{"compound": "GaTi4Te8", "space_group": "F-43m", "method": "r²SCAN+rVV10", "density [g/cm³]": 5.99}
{"compound": "Nd2PbSe8Si2", "space_group": "C2/c, #15", "method": "r²SCAN+rVV10", "density [g/cm³]": 5.66, "energy above competing phases [meV/atom]": 8, "lab value": "Nd2PbSe8Si2 (trigonal, R-3c): density 5.69 g/cm³ (calculated from X-ray cell)"}
{"compound": "non-crystalline Ge17Te83", "method": "r²SCAN+rVV10", "remark": "a learned potential made the glass", "density [g/cm³]": 5.49}
{"compound": "non-crystalline Hf0.48Y0.2Al0.17La0.15OxNy (N/(N+O) = 0.5)", "method": "r²SCAN+rVV10", "remark": "a learned potential made the glass", "density [g/cm³]": 7.34}
{"compound": "BiOF", "space_group": "Pbcm", "method": "r²SCAN+D4", "density [g/cm³]": 9.30, "energy above competing phases [meV/atom]": -29, "lab value": "BiOF (zavaritskite, P4/nmm): density 9 g/cm³ (synthetic)"}
{"compound": "LiBO2 (lithium metaborate)", "space_group": "I-42d, #122", "method": "r²SCAN", "density [g/cm³]": 2.90, "energy above competing phases [meV/atom]": -25, "cohesive energy [eV/atom]": 5.92, "lab value": "LiBO2 (phase not stated): density 2.18 g/cm³ (298 K, monoclinic)"}
{"compound": "RaMn2P2", "space_group": "I4/mmm", "method": "r²SCAN", "density [g/cm³]": 5.94, "energy above competing phases [meV/atom]": -243, "cohesive energy [eV/atom]": 3.94}
{"compound": "Co3Ge5Sc2", "space_group": "Cmc2_1, #36", "method": "PBEsol", "density [g/cm³]": 7.22, "energy above competing phases [meV/atom]": 13, "states at Fermi level [per eV per atom]": 0.47}
{"compound": "LaIr4Hg", "space_group": "F-43m", "system": "no spin", "method": "r²SCAN", "density [g/cm³]": 16.84, "cohesive energy [eV/atom]": 5.69, "states at Fermi level [per eV per atom]": 1.331}
{"compound": "CaO5TiV", "space_group": "C2/c, #15", "method": "r²SCAN+U", "remark": "elastically unstable", "density [g/cm³]": 3.69}
{"compound": "RbGdW2O8", "space_group": "C2/c", "method": "r²SCAN+U", "density [g/cm³]": 7.51, "energy above competing phases [meV/atom]": -42}
{"compound": "Mo4N3", "space_group": "Imm2, #44", "method": "r²SCAN", "density [g/cm³]": 9.31, "energy above competing phases [meV/atom]": 4, "cohesive energy [eV/atom]": 5.73, "states at Fermi level [per eV per atom]": 0.41}
{"compound": "Y3ThBi4", "space_group": "Cmmm", "method": "r²SCAN+rVV10", "density [g/cm³]": 8.71, "energy above competing phases [meV/atom]": 2, "cohesive energy [eV/atom]": 4.75, "states at Fermi level [per eV per atom]": 0.29}
{"compound": "Ti2Pd5Cu", "space_group": "I4/mmm", "method": "r²SCAN", "density [g/cm³]": 9.855, "mean distance to the nearest neighbour [Å]": 2.724, "lattice constant a [Å]": 5.553, "lattice constant c [Å]": 7.555, "mean distance from the Ti site to its 12 nearest neighbours [Å]": 2.742}
{"compound": "InAlSe2", "space_group": "C2/m", "method": "r²SCAN", "density [g/cm³]": 4.240, "mean distance to the nearest neighbour [Å]": 2.501, "lattice constant a [Å]": 11.15, "lattice constant b [Å]": 6.003, "lattice constant c [Å]": 7.025, "β of the conventional cell [°]": 93.06}
{"compound": "NaNi5Ge3", "space_group": "Cmcm", "method": "r²SCAN", "density [g/cm³]": 6.86, "energy above competing phases [meV/atom]": 20, "cohesive energy [eV/atom]": 4.24, "states at Fermi level [per eV per atom]": 0.42}